Calculations on In$_2$FeSc [Cmcm] with r2SCAN yield a net moment of 0.54 μB per atom.